First-principles data

Crystal	Space group	Method	Energy offset between the first and second valence bands [eV]
C22H18Ag4N4O8	P-1	r²SCAN+rVV10	0.01
Tb7CoI12	R-3	r²SCAN+rVV10	0.00
Cs3RbAu2H6	P-3m1	r²SCAN+rVV10	0.38
BrClFr	I4/mmm	r²SCAN+rVV10	0.06
CaGa3LaO7	Cmm2	r2SCAN meta-GGA	0.01
O6OsSr2	P21/c	r2SCAN meta-GGA	0.00
Bi2DyK3Se6	C2/m	r²SCAN+rVV10	0.20
Cl6CsErPb	P312	r²SCAN+rVV10	0.74